DFT-r2SCAN predicts that cubic CrRhAl2 (Fm-3m) has a reflectance (λ = 450 nm) of 40 %, a reflectance (λ = 550 nm) of 41 %, a reflectance (λ = 633 nm) of 40 % and a reflectance (λ = 650 nm) of 41 %. r²SCAN+U gives triclinic SrNpO2(SeO3)2 (P-1) an atomic volume of 16.4 Å3/atom. SevenNet-l3i5 (machine-learned potential) gives orthorhombic Ti3TaSi2 (Cmmm) a frequency of the lowest Γ-point optical mode (negative values denote imaginary frequencies) of 119.6 cm-1. r²SCAN+U gives SrCo(PO4)2 (R-3) an effective mass of conduction electrons within the a–b plane of 12 m_e. DFT-r2SCAN predicts that RbCd(CO3)F (P-6m2) has an E_hull of 43 meV per atom, a cohesive energy per atom of 4.58 eV/atom and a D_calc of 4.50 g/cm3. DFT-r2SCAN predicts that trigonal CrAuAl2 (P-3m1) has a D_calc of 7.63 g/cm3, a cohesive energy per atom of 3.87 eV/atom and a density of states at the Fermi level of 0.284 per eV per atom. r²SCAN+rVV10 predicts that monoclinic FrAuCl4 (C2/c) has an E_hull of 0.0 meV per atom, a D_calc of 5.00 g/cm3 and a formation enthalpy with spin-orbit coupling of -1.196 eV/atom. DFT-r2SCAN predicts that orthorhombic Mg2Pd3Au (Cmmm) has a calculated band gap of 0.00 eV. DFT-r2SCAN predicts that tetragonal Ca4GeS5 (I4) has a bulk modulus K of 57 GPa. r²SCAN+rVV10 gives a (001)-oriented surface of orthorhombic CdSnAsP (I212121) (terminated by a half-occupied layer of As over Sn, from the bulk band edges) a surface electron affinity (EA) of 4.77 eV. DFT-r2SCAN predicts that MnPd4Cu4 (I4/mmm) has an atomic volume of 13.4 Å3/atom. DFT-r2SCAN predicts that cubic Pr3Tl (Pm-3m) has a magnetic moment at the praseodymium sites with 4f moments omitted of 0.25 Bohr magnetons. r²SCAN+rVV10 gives Ca3WO6(010) grown on Si(110), coincidence cell 2 an interface separation energy of 2.08 J/m², a d_min (film–substrate) of 1.66 angstrom and an interface dipole potential step ΔV of -1.22 eV. HSE12s gives MnAl6Si2 (P-62m) an electronic DOS in a window of about ±0.2 eV centered on the Fermi energy of 0.227 states/eV per atom. AFQMC gives rhombohedral RbBiSTe (R3m) a cohesive energy per atom of 2.999 eV/atom. DFT-r2SCAN gives Au2AlSn (R-3m) a mean imaginary part of the interband dielectric function from 800 to 2500 nm of 47. AMSET without the carriers' screening of phonons (r²SCAN's bands fitted to HSE06's, with spin-orbit coupling) predicts that Na2SnS3 (Cmc21) has a μe (AMSET, 600 K) of 10 cm² V⁻¹ s⁻¹, a peak n-type thermoelectric power factor S²σ at 600 K from AMSET of 1.5 μW/(cm K²), an n-type Seebeck coefficient S (10¹⁹ cm⁻³, 600 K, AMSET) of -273 μV K⁻¹, a peak dimensionless figure of merit for electron carriers at 600 K with an assumed phonon thermal conductivity κph of 0.08, an electron drift mobility along the second-best axis at T = 600 K from AMSET of 10 cm² V⁻¹ s⁻¹ and an intrinsic electron–polar-phonon scattering rate at 600 K of 308.0 per ps. r²SCAN+rVV10 predicts that Sn5Te6 (R-3m) has an ε″ (interband, 3 eV) of 22 and an ε″ (interband, 5 eV) of 4.0. DFT-r2SCAN gives NiPt2B (Pnma) an atomic volume of 12.2 Å3/atom. r²SCAN with spin–orbit coupling gives p-type carriers in orthorhombic CuScTiS4 (Imma) (remark: The undoped crystal's own electrons and holes change the coefficient by 10 μV/K or more up to 10²⁰ per cm³ at 300 K, up to 10²⁰ at 600 K and up to 10²⁰ at 900 K, and the second set's often at heavier doping and lower temperature too. Those values hang on the overlap, and on giving electrons and holes the same relaxation time. r2SCAN can close a real gap. HSE06 gives these bands a gap of 0.34 eV) a max. power factor/τ (Seebeck magnitude ≥ 100 μV/K, T = 600 K) of 26 ×10¹⁰ W/(m K² s). AM05 gives triclinic Cs2H2SSe (P-1) (P = 1.5 GPa) a directionally averaged hole effective mass (harmonic mean) of 0.801 m_e. DFT-r2SCAN predicts that orthorhombic Ba4Nd2Cu6O13 (Pmmm) (remark: 4f moments left out) has a magnetic moment of 0.00 μ_B/atom. DFT-r2SCAN gives hexagonal LaPt2In3 (P6/mmm) a modulus of rigidity of 41.5 GPa, a Young's modulus of 110 GPa, a Poisson's coefficient ν of 0.33, a D_calc of 10.9 g/cm3, a K of 102 GPa and an AU of 0.27. DFT-r2SCAN gives a (110)-oriented surface of tetragonal Ce5Tl3 (I4/mcm) (terminated by a half-occupied layer of Tl over 2 Ce) a γ_surf of 1.03 J/m². r²SCAN+rVV10 predicts that Pnnm InS(010) on P-4m2 AlInP2(100) [zincblende (110)] has an interface separation energy of 1.40 J/m², a d_min (film–substrate) of 2.23 angstrom and an interface dipole potential step ΔV of 1.02 eV. DFT-HSE06 gives AlInAs2(100) [zincblende (110)] on an InGaP2(112) [zincblende (110)] substrate, coincidence cell 4 (remark: not checked against measurements) a valence band offset Ev(film) − Ev(substrate) of 0.32 eV and a conduction band offset Ec(film) − Ec(substrate) of -0.06 eV. DFT-r2SCAN predicts that a film, in (11-20) orientation, of FePt2Au (thickness ~8 Å, Cu replacing the outermost Au atoms) has a magnetic moment of 1.00 μ_B/atom. DFT-HSE06 predicts that a Sb-on-Ge substitution in monoclinic Cu2CdGeTe2Se2 (C2) has a charge-state transition level (0/+) referenced to the VBM of 0.54 eV and a charge-state transition level (0/+) under the CBM of 0.24 eV. DFT-r2SCAN gives orthorhombic Ti3V13 (Amm2) an average QTAIM atomic volume of Ti of 12.4 Å³ and an average QTAIM atomic volume of V of 15.0 Å³. DFT-r2SCAN predicts that a (001)-oriented surface of orthorhombic cobalt diarsenide (CoAs2) (Pnnm) (ISPIN = 1) has a vacuum work function of 4.71 eV. r²SCAN+rVV10 predicts that triclinic C15H10BF2NO (P-1) has a magnitude of CQ(O) of 8.88 MHz, an O NQR frequency ν_NQR (highest line) of 2.62 MHz, a Vzz at the N nucleus of 3.86 ×10²¹ V/m², a quadrupole asymmetry parameter for nitrogen of 0.28, a magnitude of CQ(N) of 1.91 MHz and a N NQR frequency ν_NQR (highest line) of 1.57 MHz. DFT-r2SCAN gives delta-NbNi3 a plasma energy ħω_p of 3.5 eV, a vF,rms of 0.29 ×10⁶ m/s, a density of states at the Fermi level for both spins of 0.65 per eV per atom, an EPC constant λ of 0.29, a transport electron-phonon coupling constant of 0.28 and a phonon energy ħω where cumulative λtr(ω) reaches λtr/2 of 22 meV.